Simulation summary

Crystal	Symmetry	Theory	Result
RbPuV2O8	C2/m	r²SCAN+U	unit cell volume 442.1 Å³; number of formula units Z 2
Hf3O3N2	Cmcm	r²SCAN+rVV10	unit cell volume 443.2 Å³; number of atoms in the cell 32; volume per atom 13.85 Å³
Nb2CAs MAX phase	-	GGA-PBEsol	unit cell volume (Z = 2) 112.2 Å³; volume per atom 14.03 Å³
ZrTiNi2Au2Al2	P3m1	GGA-PBEsol	volume of the conventional unit cell 124.7 Å³; number of formula units Z 1
TaSi2C3	P6_3mc	MACE-MPA-0 (machine-learned potential)	unit cell volume (Z = 2) 142.1 Å³
VOSe	P2_1/c	r²SCAN+rVV10	volume of the unit cell (48 atoms) 778.1 Å³
Hf2ZrAuN	P4/mmm	HSE06 hybrid DFT	conventional cell volume 85.48 Å³; number of formula units Z 1; volume per atom 17.10 Å³
Nb3VO5	P21/m	r²SCAN+U	conventional cell volume 197.8 Å³; number of atoms in the cell 18; volume per atom 10.99 Å³
Al2Ga3BP6	Pmm2	PET-MAD-S 1.6 (machine-learned potential)	volume of the unit cell (12 atoms) 224.6 Å³; volume per atom 18.72 Å³
half-Heusler MgNiSb	F-43m	HSEsol	unit cell volume 212.9 Å³; number of formula units Z 4
InAlSb2	R3m	DFT-LDA	unit cell volume (hexagonal axes, 12 atoms) 373.6 Å³
MgSnO2	P4/mmm	MACE-MPA-0 (machine-learned potential)	cell volume V (4 atoms) 55.69 Å³